{"compound": "CaSiN2", "space_group": "Pbca", "method": "revPBE", "conventional cell volume [Å³]": 804.5, "number of formula units Z": 16}
{"compound": "PrMn₂GeSi", "space_group": "I4mm, no. 107", "method": "SevenNet-0 (machine-learned potential)", "conventional cell volume [Å³]": 173.1, "number of atoms in the cell": 10}
{"compound": "silver aluminum gallium selenide (Ag₃Al₂GaSe₆)", "space_group": "P31m, no. 157", "method": "HSE06 hybrid DFT", "conventional cell volume (12 atoms) [Å³]": 259.6}
{"compound": "L12 Mn₃Ge", "method": "DFT (PBEsol)", "conventional cell volume [Å³]": 46.37, "number of formula units Z": 1}
{"compound": "Na₃PO₂S₂", "space_group": "Cmc2₁, no. 36", "method": "r²SCAN+rVV10", "conventional cell volume [Å³]": 572.8, "number of formula units Z": 4}
{"compound": "PbGeAs2", "space_group": "I-42d", "method": "MACE-MPA-0 (machine-learned potential)", "remark": "doubtful: it relaxed to a cell whose proportions differ from the given one's by over 8%", "conventional cell volume (Z = 4) [Å³]": 445.0}
{"compound": "intermetallic RuCuAl₆", "space_group": "Fm3̄m, no. 225", "method": "HSE06 hybrid DFT", "conventional cell volume [Å³]": 460.2, "number of atoms in the cell": 32}
{"compound": "RaSi₄O₉", "space_group": "P6̄c2, no. 188", "method": "r2SCAN meta-GGA", "conventional cell volume [Å³]": 350.6, "number of formula units Z": 2}